DFT results

Crystal; Space group; Theory; Result
double perovskite NbScBa₂O₆; Fm3̄m; r2SCAN, harmonic; "maximum phonon frequency (r2SCAN) 794 cm^-1; lowest phonon frequency at cell-doubling wave vectors from r2SCAN (negative values denote imaginary modes) 89 cm^-1; ω_upper/ω_lower of the lowest phonon gap (r2SCAN, 1 if none) 1.06; octahedral tilt mode frequency (r2SCAN, negative if imaginary) 108.9 cm^-1"
orthorhombic NiNb₂Si₂; Immm; r2SCAN, harmonic; "maximum phonon frequency (r2SCAN) 497 cm^-1; lowest phonon frequency at cell-doubling wave vectors from r2SCAN (negative values denote imaginary modes) 128 cm^-1; ω_upper/ω_lower of the lowest phonon gap (r2SCAN, 1 if none) 1.19; CV per unit volume at 298 K (r²SCAN, harmonic) 2.511 MJ/(m³·K)"